Cs2CaF4 in I4/mmm
functional: r²SCAN+rVV10
density: 4.33 g/cm³
energy above competing phases: -1 meV/atom
cohesive energy: 4.59 eV/atom